First-principles data

* HfMoSb4 (Cm): r2SCAN conventional cell volume (Z = 2) 277.4 Å³
* LaH (Fm-3m): r2SCAN+rVV10 conventional cell volume 143.0 Å³, number of formula units Z 4
* IrSnS4 (C2/m): rVV10 conventional cell volume 254.5 Å³, number of formula units Z 2
* europium(II) fluoride (Fm-3m): HSE06 conventional cell volume 201.1 Å³, number of formula units Z 4
* PdCu6Zn (P4/mmm): MACE-MPA-0 (machine-learned potential) conventional cell volume 101.7 Å³, number of atoms in the cell 8
* K2CuVS4 (Fddd): PBEsol conventional cell volume 1524 Å³, number of formula units Z 8, volume per atom 23.81 Å³
* LaCrB4 (Cmmm): PET-OMat-S (machine-learned potential) conventional cell volume 260.1 Å³, number of atoms in the cell 24
* Sc2FeRuIn2 (Amm2): SOGGA conventional cell volume 205.5 Å³, number of atoms in the cell 12
* zinc-blende cadmium selenide (F-43m): PET-OMat-S (machine-learned potential) conventional cell volume 239.2 Å³, number of atoms in the cell 8
* HgSe (Pmn21): PET-OMAD-S (machine-learned potential) conventional cell volume (12 atoms) 317.0 Å³
* ordered Hg0.5Cd0.5Te0.5Se0.5 (R3m): r2SCAN+rVV10 conventional cell volume (hexagonal axes, 12 atoms) 378.8 Å³, volume per atom 31.57 Å³
* Cd2Sn2As2PSb (C2): optB88-vdW conventional cell volume 480.4 Å³, number of formula units Z 2